{"formula": "ordered Mg0.75Zn0.25O", "sg": "P4/mmm, No. 123", "case": "(001) slab, MgO termination above MgO and MgO, from the bulk band edges", "xc": "DFT (r2SCAN)", "surface EA [eV]": 1.14}